First-principles data

manganese thallium phosphide Mn₄TlP₃ [P4/mmm], transition: Néel by r²SCAN fit to orders, Monte Carlo -> T_N (fit to magnetic configurations) 441 K
RbMoTeF5 [P-1], transition: Néel by r²SCAN+U fit to orders, Monte Carlo -> T_N (fit to magnetic configurations) 23 K